Q: What does DFT-PBEsol give for BeTe (P42/mnm) (+1% uniaxial strain parallel to [110])?
A: The frequency of the lowest Γ-point optical mode (negative values denote imaginary frequencies) is 22.99 cm-1, the average electronic part of the relative permittivity is 7.135 and the isotropically averaged refractive index n(λ → ∞) is 2.671.
When unstrained BeTe (F-43m) is measured, the refractive index is 2.65 (at 589 nm). When unstrained BeTe (zinc blende, F-43m) is measured, the electronic permittivity is 7 (298 K, infrared reflection).

Q: What does r²SCAN+D3(BJ) give for anticotunnite Li2S ((100) plane strained biaxially by -1.5%)?
A: The frequency of the lowest Γ-point optical mode (negative values denote imaginary frequencies) is 104.8 cm-1, the average electronic part of the relative permittivity is 4.160 and the isotropically averaged refractive index n(λ → ∞) is 2.039.